DFT results

Within PBEsol, Sc3TiN4 [No. 65] (wavelength: 633, thickness: 10) is found to have a 633 nm reflectivity contrast between light polarizations of 4 points, a mean absorption cross section per unit volume of a small sphere in water at wavelengths from 400 to 700 nm of 8.8 μm² per μm³, a mean absorption cross section per unit volume of a small sphere in water at wavelengths from 700 to 1350 nm of 19.7 μm² per μm³ and a mean interband contribution to Im ε between 800 and 2500 nm of 1.1.